Computed values

formula; symmetry; method; magnetic moment per atom [μB/atom]
ZnFe2Se4; C2/m; optB88-vdW; 0.27